Calculations on O vacancy in Ca2HfZrO6 (space group P21/c) (site 4e at 0.35 0.04 0.25) with r²SCAN with HSE06 band edges (remark: further charges may be stable) yield a number of unpaired electrons per defect of charge +2 of 0.00, a number of unpaired electrons per defect of charge +1 of 1 and a number of unpaired electrons per defect of charge 0 of 0.00. With r²SCAN with HSE06 band edges, we obtain for a substitutional tin impurity at the bismuth site in hexagonal Bi₂Si₃O₉ (space group No. 176) a number of unpaired electrons per defect of charge +1 of 0.00, a number of unpaired electrons per defect of charge 0 of 1 and a number of unpaired electrons per defect of charge -1 of 0.00. With r²SCAN with HSE06 band edges, we obtain for S on F's site in CaMg(AsO4)F (space group C2/c) (remark: further charges may be stable) a number of unpaired electrons per defect of charge +3 of 0.00, a number of unpaired electrons per defect of charge +1 of 0.00, a number of unpaired electrons per defect of charge 0 of 1 and a number of unpaired electrons per defect of charge -1 of 0.00. With r²SCAN with HSE06 band edges, we obtain for antisite silicon on the aluminum sublattice in orthorhombic carnegieite NaAlSiO₄ (4a position with (x, y, z) = (0.03, 0.94, 0.75)) (remark: further charges may be stable) a number of unpaired electrons per defect of charge +1 of 0.00 and a number of unpaired electrons per defect of charge 0 of 1. With r²SCAN with HSE06 band edges, we obtain for a substitutional chlorine impurity at the fluorine site in orthorhombic LiBeN₂H₅F₄ (space group No. 33) (4a position with (x, y, z) = (0.2, 0.89, 0.8)) a number of unpaired electrons per defect of charge +1 of 1 and a number of unpaired electrons per defect of charge 0 of 0.00. With r²SCAN with HSE06 band edges, we obtain for a substitutional aluminum impurity at the magnesium site in double perovskite Sr₂MgWO₆ (space group No. 87) (remark: further charges may be stable) a number of unpaired electrons per defect of charge +1 of 0.00 and a number of unpaired electrons per defect of charge 0 of 1. Calculations on F on O's site in AgMgVO4 (space group Pnma) (site 4c at 0.38 0.25 0.71) with r²SCAN with HSE06 band edges (remark: further charges may be stable) yield a number of unpaired electrons per defect of charge +1 of 0.00 and a number of unpaired electrons per defect of charge 0 of 1. With r²SCAN with HSE06 band edges, we obtain for an yttrium vacancy in delafossite YCuO₂ (space group No. 166) (remark: further charges may be stable) a number of unpaired electrons per defect of charge -2 of 1 and a number of unpaired electrons per defect of charge -3 of 0.00. Calculations on a substitutional chlorine impurity at the oxygen site in reidite (ZrSiO₄) (space group No. 88) with r²SCAN with HSE06 band edges (remark: further charges may be stable) yield a number of unpaired electrons per defect of charge +1 of 0.00 and a number of unpaired electrons per defect of charge 0 of 1. Calculations on Ni on Ti's site in rutile TiO2 (space group P42/mnm) with r²SCAN with HSE06 band edges (remark: further charges may be stable) yield a number of unpaired electrons per defect of charge 0 of 0.00, a number of unpaired electrons per defect of charge -1 of 1 and a number of unpaired electrons per defect of charge -2 of 2. Calculations on a substitutional nitrogen impurity at the oxygen site in monoclinic Sr₉Cu₂Zn₄O₁₄ (space group No. 12) (4i site at (0.08, 0, 0.59)) with r²SCAN with HSE06 band edges yield a number of unpaired electrons per defect of charge +2 of 1, a number of unpaired electrons per defect of charge +1 of 0.00, a number of unpaired electrons per defect of charge 0 of 1 and a number of unpaired electrons per defect of charge -1 of 0.00. Calculations on the platinum self-interstitial in trigonal Li₂Pt(IO₃)₆ (space group No. 143) with r²SCAN with HSE06 band edges (remark: further charges may be stable) yield a number of unpaired electrons per defect of charge +4 of 0.00, a number of unpaired electrons per defect of charge +2 of 0.00, a number of unpaired electrons per defect of charge +1 of 1 and a number of unpaired electrons per defect of charge 0 of 0.00. With r²SCAN+rVV10 with HSE06 band edges, we obtain for a substitutional lanthanum impurity at the barium site in tetragonal BaAgTeF (space group No. 129) (remark: further charges may be stable) a number of unpaired electrons per defect of charge +1 of 0.00 and a number of unpaired electrons per defect of charge 0 of 1. Calculations on a substitutional cobalt impurity at the gallium site in orthorhombic Ba₂InGaO₅ (space group No. 74) with r²SCAN with HSE06 band edges yield a number of unpaired electrons per defect of charge +1 of 5, a number of unpaired electrons per defect of charge 0 of 4 and a number of unpaired electrons per defect of charge -1 of 3. With r²SCAN with HSE06 band edges, we obtain for Ta on Ag's site in Ag2Ta4O11 (space group R-3c) (remark: further charges may be stable) a number of unpaired electrons per defect of charge +4 of 0.00, a number of unpaired electrons per defect of charge +3 of 1 and a number of unpaired electrons per defect of charge +2 of 0.00. With r²SCAN with HSE06 band edges, we obtain for antisite palladium on the calcium sublattice in orthorhombic Ca₂PdO₄ (space group No. 55) (remark: further charges may be stable) a number of unpaired electrons per defect of charge +2 of 0.00, a number of unpaired electrons per defect of charge +1 of 1 and a number of unpaired electrons per defect of charge 0 of 0.00. Calculations on a substitutional strontium impurity at the silver site in monoclinic AgInW₂O₈ (space group No. 13) with r²SCAN with HSE06 band edges (remark: further charges may be stable) yield a number of unpaired electrons per defect of charge +1 of 0.00 and a number of unpaired electrons per defect of charge 0 of 1. With r²SCAN+rVV10 with HSE06 band edges, we obtain for a substitutional phosphorus impurity at the sulfur site in I-Cu₂WS₄ a number of unpaired electrons per defect of charge +1 of 0.00, a number of unpaired electrons per defect of charge 0 of 1 and a number of unpaired electrons per defect of charge -1 of 0.00. With r²SCAN+rVV10 with HSE06 band edges, we obtain for a substitutional barium impurity at the cesium site in triclinic CsSbH₂Cl₈ (space group No. 2) (remark: further charges may be stable) a number of unpaired electrons per defect of charge +1 of 0.00 and a number of unpaired electrons per defect of charge 0 of 1. Calculations on O vacancy in RbSmO2 (space group R-3m) with r²SCAN with HSE06 band edges (remark: further charges may be stable) yield a number of unpaired electrons per defect of charge +2 of 0.00, a number of unpaired electrons per defect of charge +1 of 1 and a number of unpaired electrons per defect of charge 0 of 0.00. Calculations on a magnesium vacancy in clinoenstatite (MgSiO₃) (4e site (0.24, 0.01, 0.46)) with r²SCAN with HSE06 band edges yield a number of unpaired electrons per defect of charge -1 of 1 and a number of unpaired electrons per defect of charge -2 of 0.00. With r²SCAN with HSE06 band edges, we obtain for a substitutional nitrogen impurity at the oxygen site in Bi₂Pt₂O₇ pyrochlore (48f site at (0.42, 0.12, 0.12)) a number of unpaired electrons per defect of charge 0 of 1 and a number of unpaired electrons per defect of charge -1 of 0.00. Calculations on a substitutional lithium impurity at the zinc site in rhombohedral Zn₃GaAlSe₆ (space group No. 146) with r²SCAN with HSE06 band edges (remark: further charges may be stable) yield a number of unpaired electrons per defect of charge 0 of 1 and a number of unpaired electrons per defect of charge -1 of 0.00. Calculations on a substitutional nickel impurity at the magnesium site in monoclinic MgBe₂Te₃ (space group No. 9) with r²SCAN+rVV10 with HSE06 band edges yield a number of unpaired electrons per defect of charge 0 of 2 and a number of unpaired electrons per defect of charge -1 of 1.